DFT results

| Compound | Symmetry | Method | Remark | Result |
|---|---|---|---|---|
| AlCdPdHf | F-43m | DFT (PBEsol) | - | volume of the conventional unit cell 277.3 Å³; number of formula units Z 4 |
| Th2PtCl2 | R-3m | r2SCAN+rVV10 | - | volume of the conventional unit cell (hexagonal axes) 428.9 Å³; number of atoms in the cell 15 |
| In3Ga3AsN5 | Pm | GFN1-xTB (tight binding) | - | unit-cell volume (Z = 2) 405.0 Å³ |
| GeVN2F2 | Pm | PET-OMat-S (machine-learned potential) | - | unit cell volume (Z = 1) 69.37 Å³ |
| CuMn3N | P-4m2 | SevenNet-0 (machine-learned potential) | doubtful | unit cell volume (Z = 1) 56.25 Å³ |
| Ti4Ge2N3 | R-3m | r2SCAN meta-GGA | - | unit cell volume (hexagonal axes, Z = 3) 321.8 Å³ |
| In4S2Se3Te | Pm | PET-MAD-S 1.6+D3(BJ) (machine-learned potential) | - | unit cell volume (10 atoms) 262.3 Å³ |
| Heusler Fe2MnSi | - | WC | - | unit cell volume 170.7 Å³; number of atoms in the cell 16 |
| TaRh2Al | P4/mmm | r2SCAN+SOC | - | volume of the unit cell (4 atoms) 57.61 Å³ |
| AgZr2Sc2 | I4/mmm | SevenNet-0 (machine-learned potential) | - | unit-cell volume (10 atoms) 226.2 Å³; volume per atom 22.62 Å³ |
| HfGe | Cmcm | MACE-MPA-0 (machine-learned potential) | - | cell volume V (8 atoms) 147.2 Å³; volume per atom 18.40 Å³ |
| SnZnCa | F-43m | HSE06 hybrid DFT | - | cell volume (12 atoms) 328.8 Å³ |
| Zn2CdS3 | I-4m2 | DFT (PBEsol) | - | unit cell volume (12 atoms) 251.5 Å³ |
| La8PdAl2 | C2/m | r2SCAN meta-GGA | - | volume of the unit cell (22 atoms) 682.7 Å³; volume per atom 31.03 Å³ |
| La2Zn6Si3 | P-62m | r2SCAN meta-GGA | - | volume of the conventional unit cell (11 atoms) 204.2 Å³; volume per atom 18.56 Å³ |
| Ag3SBr | R3 | DFT-LDA | - | unit cell volume (hexagonal axes) 307.9 Å³; number of atoms in the cell 15 |
| NbO2 | I41/amd | DFT (PBE) | - | conventional cell volume 144.0 Å³; number of atoms in the cell 12 |
| Zn4MgS5 | R3m | DFT-LDA | - | unit cell volume (hexagonal axes) 578.1 Å³; number of atoms in the cell 30 |
| VMoO5 | P4/n | r2SCAN+U+rVV10 | - | unit cell volume (14 atoms) 175.7 Å³ |
| MnP-type FeAs | Pnma | r2SCAN meta-GGA | - | unit cell volume (8 atoms) 112.1 Å³ |
| In2Ge3Sb2 | Imm2 | r2SCAN+rVV10 | - | unit cell volume (140 atoms) 4098 Å³ |
| Zr2CS MAX phase | - | r2SCAN meta-GGA | - | cell volume V 124.1 Å³; number of atoms in the cell 8 |
| InB7P5As3 | Cm | PET-OMAD-S (machine-learned potential) | - | unit-cell volume 440.0 Å³; number of atoms in the cell 32 |
| Al12CuCo | Cmmm | DFT (PBEsol) | - | cell volume (28 atoms) 420.7 Å³ |